At the DFT (r2SCAN) level, tetragonal F1 Gd1 O1 (I4/m) shows a unit cell volume of 502.3 Å³ and a number of atoms in the cell of 24.